Computed values

At the HSE level, cubic pyrochlore yttrium pyrogermanate shows a calculated direct band gap of 5.40 eV.
According to r2SCAN+rVV10, S2 Sr3 Te1 (P-3m1, No. 164) has a calculated direct band gap of 2.49 eV and a calculated band-gap energy (incl. SOC) of 1.65 eV.